Computed values

MgHfAu<sub>4</sub> [C2/m]
functional: r2SCAN meta-GGA
unscreened intraband plasma energy: 4.61 eV
smallest principal value of unscreened ħω_p: 3.60 eV
lowest plasmon energy: 10.75 eV
opaque-surface solar absorptance α<sub>sol</sub>: 47 %
fraction of daylight transmitted by a 10-nm-thick film: 26 %
spectral width of the hyperbolic regime: 0.00 eV

Ca<sub>2</sub>Zn<sub>6</sub>Ga [P-3m1]
functional: r2SCAN meta-GGA
unscreened intraband plasma energy: 5.29 eV
smallest principal value of unscreened ħω_p: 5.15 eV
lowest plasmon energy: 12.38 eV
plasmonic quality factor −ε<sub>1</sub>/ε<sub>2</sub> at 633 nm: 1.2
opaque-surface solar absorptance α<sub>sol</sub>: 25 %
fraction of daylight transmitted by a 10-nm-thick film: 25 %

PaCoAu [Cmcm]
functional: r2SCAN meta-GGA
unscreened intraband plasma energy: 4.05 eV
smallest principal value of unscreened ħω_p: 1.91 eV
lowest plasmon energy: 13.13 eV
opaque-surface solar absorptance α<sub>sol</sub>: 43 %
fraction of daylight transmitted by a 10-nm-thick film: 18 %
spectral width of the hyperbolic regime: 0.00 eV

BaCu2Al [P63/mmc]
functional: r2SCAN meta-GGA
unscreened intraband plasma energy: 4.93 eV
smallest principal value of unscreened ħω_p: 2.20 eV
lowest plasmon energy: 2.91 eV
transparency window width above the plasmon energy: 0.00 eV
plasmonic quality factor −ε<sub>1</sub>/ε<sub>2</sub> at 633 nm: 1.0
opaque-surface solar absorptance α<sub>sol</sub>: 38 %

Sr<sub>2</sub>IrAl<sub>3</sub> [P6<sub>3</sub>/mmc]
functional: r2SCAN meta-GGA
unscreened intraband plasma energy: 3.18 eV
smallest principal value of unscreened ħω_p: 2.67 eV
lowest plasmon energy: 13.37 eV
opaque-surface solar absorptance α<sub>sol</sub>: 49 %
fraction of daylight transmitted by a 10-nm-thick film: 24 %
spectral width of the hyperbolic regime: 0.00 eV

VFeNiGa [I-4m2]
functional: r2SCAN meta-GGA
unscreened intraband plasma energy: 3.21 eV
smallest principal value of unscreened ħω_p: 3.13 eV
lowest plasmon energy: 16.50 eV
opaque-surface solar absorptance α<sub>sol</sub>: 43 %
fraction of daylight transmitted by a 10-nm-thick film: 15 %
⟨ε<sub>2</sub>^inter⟩ (800–2500 nm): 31

SrYAuSi<sub>3</sub> [Fmmm]
functional: r2SCAN meta-GGA
unscreened intraband plasma energy: 3.22 eV
smallest principal value of unscreened ħω_p: 2.93 eV
lowest plasmon energy: 14.19 eV
opaque-surface solar absorptance α<sub>sol</sub>: 55 %
fraction of daylight transmitted by a 10-nm-thick film: 22 %
spectral width of the hyperbolic regime: 0.00 eV

Sr2AgAl3Ge4 [P-4m2]
functional: r2SCAN meta-GGA
unscreened intraband plasma energy: 4.54 eV
smallest principal value of unscreened ħω_p: 1.45 eV
lowest plasmon energy: 13.52 eV
opaque-surface solar absorptance α<sub>sol</sub>: 43 %
fraction of daylight transmitted by a 10-nm-thick film: 20 %
spectral width of the hyperbolic regime: 0.65 eV

Hf2Zr3In [Pmc21]
functional: r2SCAN meta-GGA
unscreened intraband plasma energy: 2.17 eV
smallest principal value of unscreened ħω_p: 1.92 eV
lowest plasmon energy: 15.76 eV
plasmonic quality factor −ε<sub>1</sub>/ε<sub>2</sub> at 633 nm: 0.04
opaque-surface solar absorptance α<sub>sol</sub>: 40 %
fraction of daylight transmitted by a 10-nm-thick film: 19 %

Ni<sub>2</sub>Cu<sub>3</sub>Zn<sub>2</sub> [P-1]
functional: r2SCAN meta-GGA
unscreened intraband plasma energy: 6.52 eV
smallest principal value of unscreened ħω_p: 6.34 eV
lowest plasmon energy: 11.04 eV
plasmonic quality factor −ε<sub>1</sub>/ε<sub>2</sub> at 633 nm: 0.51
opaque-surface solar absorptance α<sub>sol</sub>: 31 %
fraction of daylight transmitted by a 10-nm-thick film: 27 %

Ca<sub>6</sub>PdPt<sub>2</sub> [Immm]
functional: r2SCAN meta-GGA
unscreened intraband plasma energy: 2.68 eV
smallest principal value of unscreened ħω_p: 2.59 eV
lowest plasmon energy: 4.68 eV
transparency window width above the plasmon energy: 0.00 eV
plasmonic quality factor −ε<sub>1</sub>/ε<sub>2</sub> at 633 nm: 0.69
opaque-surface solar absorptance α<sub>sol</sub>: 40 %

La<sub>2</sub>Cu<sub>4</sub>AuSi<sub>3</sub> [P-4m2]
functional: r2SCAN meta-GGA
unscreened intraband plasma energy: 4.27 eV
smallest principal value of unscreened ħω_p: 3.37 eV
lowest plasmon energy: 14.04 eV
plasmonic quality factor −ε<sub>1</sub>/ε<sub>2</sub> at 633 nm: 0.14
opaque-surface solar absorptance α<sub>sol</sub>: 42 %
fraction of daylight transmitted by a 10-nm-thick film: 30 %

NbZnGa<sub>2</sub> [I-4m2]
functional: r2SCAN meta-GGA
unscreened intraband plasma energy: 4.39 eV
smallest principal value of unscreened ħω_p: 4.31 eV
lowest plasmon energy: 15.83 eV
opaque-surface solar absorptance α<sub>sol</sub>: 52 %
fraction of daylight transmitted by a 10-nm-thick film: 29 %
spectral width of the hyperbolic regime: 0.00 eV

Er<sub>5</sub>Tl<sub>3</sub> [P6<sub>3</sub>/mcm]
functional: r2SCAN meta-GGA
unscreened intraband plasma energy: 1.80 eV
smallest principal value of unscreened ħω_p: 1.71 eV
lowest plasmon energy: 12.86 eV
opaque-surface solar absorptance α<sub>sol</sub>: 48 %
fraction of daylight transmitted by a 10-nm-thick film: 28 %
spectral width of the hyperbolic regime: 0.00 eV

CaIrGe<sub>2</sub> [Cmcm]
functional: r2SCAN meta-GGA
unscreened intraband plasma energy: 4.53 eV
smallest principal value of unscreened ħω_p: 3.47 eV
lowest plasmon energy: 17.05 eV
opaque-surface solar absorptance α<sub>sol</sub>: 47 %
fraction of daylight transmitted by a 10-nm-thick film: 33 %
spectral width of the hyperbolic regime: 0.00 eV

Cu<sub>3</sub>Sb [P6<sub>3</sub>/mmc]
functional: r2SCAN meta-GGA
unscreened intraband plasma energy: 5.15 eV
smallest principal value of unscreened ħω_p: 4.99 eV
lowest plasmon energy: 14.79 eV
plasmonic quality factor −ε<sub>1</sub>/ε<sub>2</sub> at 633 nm: 0.71
opaque-surface solar absorptance α<sub>sol</sub>: 32 %
fraction of daylight transmitted by a 10-nm-thick film: 21 %